Ti2MoAl [P4/mmm]
functional: GGA-PBEsol
unit-cell volume: 62.69 Å³
number of atoms in the cell: 4

Y6NiI10 [P-1]
functional: PET-OMat-S (machine-learned potential)
unit cell volume: 654.4 Å³
number of atoms in the cell: 17

beta-MgSO4
functional: r²SCAN
cell volume V (Z = 4): 271.2 Å³

Sn2TiS3Se3 [P3m1]
functional: MACE-MPA-0+D3(BJ) (machine-learned potential)
unit-cell volume (Z = 1): 202.5 Å³

Ti3Mo5 [C2/m]
functional: r2SCAN+D3(BJ)-ATM
cell volume: 249.6 Å³
number of atoms in the cell: 16

LaPdZn2Si [Imm2]
functional: PET-OMat-S (machine-learned potential)
unit cell volume: 191.8 Å³
number of formula units Z: 2

wurtzite ZnSe
functional: PET-OMAD-S (machine-learned potential)
conventional cell volume (4 atoms): 89.50 Å³

MgV2O6 [C2/m]
functional: GGA-PBEsol
remark: doubtful: this method may have relaxed the cell to another structure than the given one
unit cell volume (Z = 2): 236.9 Å³

LiPdGa2 [Fm-3m]
functional: vdW-DF2
unit cell volume: 275.7 Å³
number of formula units Z: 4

Mo5Ge [Cmmm]
functional: r²SCAN
cell volume V: 184.7 Å³
number of formula units Z: 2

Ni5IrTe12 [C2/m]
functional: r2SCAN+rVV10
cell volume: 857.2 Å³
number of atoms in the cell: 36

Sr2CaBN3 [P4/mmm]
functional: GGA-PBEsol
unit cell volume: 113.4 Å³
number of formula units Z: 1
volume per atom: 16.20 Å³

SrSnP [P4/nmm]
functional: r2SCAN+rVV10
unit cell volume: 170.1 Å³
number of atoms in the cell: 6
volume per atom: 28.34 Å³

PbSi4C5 [R3m]
functional: GFN1-xTB (tight binding)
unit-cell volume (hexagonal axes, Z = 3): 370.1 Å³

antifluorite Be2C
functional: CHGNet 0.3.0 (machine-learned potential)
unit cell volume (12 atoms): 81.26 Å³
volume per atom: 6.772 Å³

CrNbO5 [P-1]
functional: r2SCAN+U+rVV10
unit cell volume: 150.2 Å³
number of atoms in the cell: 14
volume per atom: 10.73 Å³

ordered BiTe1.5S0.5 [P1]
functional: r²SCAN
cell volume V (6 atoms): 215.9 Å³

SrAg4Sb2 [R-3m]
functional: r²SCAN
cell volume V (hexagonal axes, Z = 3): 494.3 Å³
volume per atom: 23.54 Å³

Sr2Pd4As3 [I-4m2]
functional: vdW-DF3-opt1
cell volume (18 atoms): 371.6 Å³

IrCoSi2 [Pmn21]
functional: SevenNet-0 (machine-learned potential)
unit cell volume: 105.0 Å³
number of atoms in the cell: 8

V6RhCo [Pm-3]
functional: r²SCAN
volume of the unit cell (Z = 1): 102.8 Å³

CaHfMoO6 [F-43m]
functional: GGA-PBEsol
unit cell volume (36 atoms): 491.2 Å³

Na2CdGe2S6 [Cc]
functional: MS2
unit cell volume: 1065 Å³
number of formula units Z: 4

Ca2P2Se6 [P21/c]
functional: r²SCAN
unit cell volume: 506.4 Å³
number of formula units Z: 2